First-principles data

Crystal	Space group	System	Functional	Remark	Result
Gd4Zr3O12	P-1, no. 2	-	DFT-r2SCAN	-	electron band mass 8.00 m_e
LaPd5In2	Immm, no. 71	-	DFT-r2SCAN	-	elastic modulus c11 136 GPa; elastic modulus c12 74.5 GPa; elastic modulus c13 86.3 GPa; elastic modulus c22 176 GPa; elastic modulus c23 91.7 GPa; elastic modulus c33 187 GPa
Sr2Ag7Sn	P-4m2	-	DFT-r2SCAN	-	distance between nearest silver atoms 2.69 Å; distance between the nearest silver and tin atoms 2.82 Å; distance between the nearest strontium and silver atoms 3.38 Å
Bi3AsS6	R3m	-	r2SCAN+rVV10	doubtful: it includes the strain energy of another functional's geometry	ΔHf -0.36 eV per atom
Ca2Bi2O2S3	C2/m	(10-1) surface, ending in Ca over O, from the bulk band edges	DFT-HSE06	-	E_vac − E_VBM 4.66 eV
RbKThBr6	P-31c, no. 163	-	r2SCAN+rVV10	-	ΔHf -1.97 eV per atom
ordered In0.8Ga0.2As0.6Sb0.4	R3m, no. 160	under an applied pressure of 6 GPa	DFT-PBEsol	without LO-TO splitting	maximum zone-center phonon frequency (no LO-TO splitting) 242 cm^-1
TlNbOI4	C2, no. 5	-	r2SCAN+rVV10	-	mdh* 0.95 m_e; effective density of states in the valence band at 300 K 2.3e+19 cm^-3; splitting of the top two valence bands 0.19 eV
La2YIn	P4/mmm, no. 123	-	DFT-r2SCAN	-	L* (CIELAB colour) 82; a* (CIELAB colour) 2; colour coordinate b* 2; CIELAB chroma C* 3
Ge2SnF8	C2/m, no. 12	free-standing 2D crystal, 3L	optB88-vdW	-	E_vac − E_VBM 7.37 eV
C10H18Cu3N4O16P4	P-1, no. 2	-	DFT-HSE06	-	calculated minimum direct energy gap 3.82 eV
ZrRuRh2B	P4/mmm, no. 123	-	DFT-PBEsol	-	resistivity–mean free path product in the basal plane 15.96 10⁻¹⁶ Ω m²; product of resistivity and electron mean free path along the c direction 9.194 10⁻¹⁶ Ω m²; Poisson's ratio (Hill) 0.286; longitudinal wave speed cL in a polycrystal 6.427 km/s; vt (polycrystal) 3.521 km/s; ΘD (elastic) 489.4 K
Cu3O4	Ibam	-	DFT-r2SCAN	-	mean atoms-in-molecules (AIM) basin volume for Cu 8.9 Å³; mean atoms-in-molecules (AIM) basin volume for O 12.1 Å³
ordered Hg0.5Zn0.5S	Cm, no. 8	substitutional Al impurity at the Zn site, lattice site 2a (0.49 0 0.48), growth environment most favourable for its incorporation	r2SCAN with HSE06 band edges	-	E_form (EF at midgap) -0.29 eV
TiWMn2	P4/mmm, no. 123	-	DFT-r2SCAN	-	real dielectric function ε1(633 nm) 21; imaginary part of the dielectric constant at a wavelength of 633 nm 48
rhombohedral calcium hexafluoroplatinate (01-12) on a trigonal gallium phosphate (10-10) substrate	-	-	r2SCAN+rVV10 with HSE06 band edges	-	valence band offset Ev(CaPtF6) − Ev(GaPO4) 1.14 eV; conduction band offset Ec(CaPtF6) − Ec(GaPO4) -0.93 eV